Calculated properties

Hf16C5N3 in R-3m, (10-14) face by the study of adsorption in HSE06+D4 (starting from r2SCAN's structures) (remark: on one of two sides that nearly tie) → energy of adsorption of hydrogen from D4-corrected HSE06 -0.98 eV, energy of adsorption of nitrogen from D4-corrected HSE06 -4.05 eV, HSE06+D4 adsorption energy difference (H minus N) 3.07 eV